Compound & Space group & Functional & Largest ω$_{LO}$ among the polar modes [cm^-1] \\
\hline
Cr5O12 & Pbcn & r2SCAN+U and HSE06 & 1106 \\
Y3RuO7 & C2221 & r2SCAN and HSE06 & 779 \\
CaSnO$_3$ & No. 14 & r²SCAN & 701 \\
K$_2$AgSb & No. 63 & r2SCAN and r2SCAN+rVV10 & 203 \\
Al2TiO5 & Cmc21 & r²SCAN & 943 \\
BaBi(SeO$_3$)$_2$Cl & No. 36 & r²SCAN & 826 \\
GdY$_7$O$_{12}$ & No. 24 & r2SCAN and HSE06 & 628 \\
Mn$_2$PtS$_6$ & No. 12 & r2SCAN+rVV10 and HSE06 & 377 \\
tetragonal BiOCl & - & r2SCAN and r2SCAN+rVV10 & 542 \\
ZnFeCrO$_4$ & No. 74 & r2SCAN+U and HSE06 & 676 \\
Pt$_2$SnSe$_6$ & No. 12 & r2SCAN and r2SCAN+rVV10 & 238 \\
BaCu$_2$SnS$_4$ & No. 152 & r²SCAN & 365 \\